DFT results

We ran LDA on TiMnO3 (R3c) (-1.6% biaxial strain in the (0001) plane) and found that its magnetic moment per atom is 0.00 Bohr magnetons per atom.
When As₂Ca₃InN (Immm) is calculated with r²SCAN + SOC (remark: The undoped crystal's own electrons and holes change the coefficient by 10 μV/K or more up to 10¹⁹ per cm³ at 300 K, up to 10²⁰ at 600 K and up to 10²⁰ at 900 K, and the second set's often at heavier doping and lower temperature too. Those values, of which some even have their sign reversed, hang on the gap, and on giving electrons and holes the same relaxation time. r2SCAN usually makes a gap too narrow. HSE06 gives these bands a gap of 0.02 eV), the undoped Seebeck coefficient at 300 K in the density-of-states scattering model is -115 uV/K, the undoped Seebeck coefficient at 600 K in the density-of-states scattering model is -74 uV/K and the undoped Seebeck coefficient at 900 K in the density-of-states scattering model is -64 uV/K.
When intermetallic V₃Mo₅ (P4/mmm) is calculated with PET-MAD-S 1.6 (machine-learned potential), the B_0 is 184 GPa.
When a neutral Ga vacancy in Mn2VGa (Fm-3m) (Ga-rich) is calculated with r²SCAN, the E_f (unrelaxed) is 3.20 eV.
We ran r²SCAN on intermetallic ScZrFe₂ (Fm-3m) and found that its ε_1 at 633 nm is -1.8 and its dielectric loss factor ε″ at 633 nm wavelength is 25.
When hafnium palladium germanide (HfPdGe) (P2₁/m) is calculated with r²SCAN, the 11 component of the elastic stiffness tensor in Voigt notation is 276 GPa, the 12 component of the elastic stiffness tensor in Voigt notation is 122 GPa, the 13 component of the elastic stiffness tensor in Voigt notation is 111 GPa, the 22 component of the elastic stiffness tensor in Voigt notation is 255 GPa, the 23 component of the elastic stiffness tensor in Voigt notation is 130 GPa and the 33 component of the elastic stiffness tensor in Voigt notation is 266 GPa.
We ran r²SCAN+rVV10 on As₂O₁₁Te₃ (P-1) and found that its 24 component of the elastic stiffness tensor in Voigt notation is 22.7 GPa, its 25 component of the elastic stiffness tensor in Voigt notation is -7.6 GPa, its 26 component of the elastic stiffness tensor in Voigt notation is -6.5 GPa, its 34 component of the elastic stiffness tensor in Voigt notation is 8.9 GPa, its 35 component of the elastic stiffness tensor in Voigt notation is -12.0 GPa and its 36 component of the elastic stiffness tensor in Voigt notation is -7.6 GPa.
We ran r²SCAN+rVV10 on As₂I₃PPb₆ (C2/m) and found that its electric field gradient V_zz at As is -5.24 ×10²¹ V/m², its As quadrupolar asymmetry parameter η_Q is 0.00, its unsigned quadrupole coupling constant (QCC) of As is 39.4 MHz, its highest nuclear quadrupole resonance frequency of arsenic is 19.7 MHz, its electric field gradient V_zz at P is -1.74 ×10²¹ V/m² and its P quadrupolar asymmetry parameter η_Q is 0.02.
We ran r²SCAN on intermetallic MgHf₂Au₂ (P4/mbm) and found that its free-carrier plasma energy without interband screening is 3.51 eV, its lowest unscreened intraband plasma energy over electric-field directions is 2.51 eV, its lowest plasmon energy is 14.06 eV, its LSPR quality factor −ε′/ε″ (λ = 633 nm) is 0.17, its solar absorptance of an opaque sample is 41 % and its VLT (10 nm film) is 25 %.
When a Ga(Sn) center (site 1 of 5) in Ge₂Si₅Sn₅ (P1) (1 in every 10 substituted) is calculated with r²SCAN, the ΔE_sub is -0.23 eV.
We ran r²SCAN on barium indium nitride (Ba₉In₄N) (I4/m) and found that its Ba 5d partial density of states at the Fermi level per eV per Ba atom is 0.49, its In 5s partial density of states at the Fermi level per eV per In atom is 0.018, its In 5p partial density of states at the Fermi level per eV per In atom is 1.30 and its N 2p partial density of states at the Fermi level per eV per N atom is 0.18.
When NaO₆Si₂V (C2/c) (temperature: 300, grain: 50) is calculated with Boltzmann equation in PET-OMat, on a structure that the potential relaxed and DFT didn't, the mean phonon thermal conductivity κ_ph at 300 K and 50 nm grain size from the Boltzmann transport equation with a machine-learned interatomic potential is 4.14 W/(m·K).